Computed values

crystal & space group & system & method & result \\
\hline
orthorhombic VNbGdN4 & #36 & - & r²SCAN & energy of formation -1.32 eV per atom \\
cubic GaNbOs2 & #225 & - & r²SCAN & energy of formation -0.31 eV per atom \\
hexagonal Li3P & P63/mmc & -2% biaxial strain in the (0001) plane & AM05 & computed smallest direct gap 2.023 eV \\
tetragonal Li3BN2 & #136 & - & r²SCAN+rVV10 & static permittivity 16.1 \\